DFT results

MgZn$_7$O$_8$ (P3m1, trigonal), electrons in the conduction band by r²SCAN + spin-orbit coupling -> maximum PF/τ at 300 K 1.9 ×10¹⁰ W/(m K² s), maximum PF/τ at 600 K 5.3 ×10¹⁰ W/(m K² s), maximum PF/τ at 900 K 9.6 ×10¹⁰ W/(m K² s)
Ba4Hf3TiO12 (Amm2), at 300 K by r²SCAN -> lattice heat conductivity 5.6 W m⁻¹ K⁻¹, lattice thermal conductivity κ$_l$ in the absence of isotopic disorder 5.6 W m⁻¹ K⁻¹, κ$_{lat}$ (grain size 100 nm) 4.4 W m⁻¹ K⁻¹, lattice heat diffusivity 2.3 mm²/s, constant-volume volumetric heat capacity ρc_v 2.40 MJ/(m³ K), anharmonic phonon line width in % of frequency (heat-capacity-weighted average) 2.0
TiPt$_{0.75}$Ir$_{2.25}$ (Pm-3m, cubic), configurationally random alloy by r²SCAN -> average volume per atom 14.4 Å^3/atom
GaAl$_4$Sb$_5$ (I-4, tetragonal) by r²SCAN -> B$_0$ 55 GPa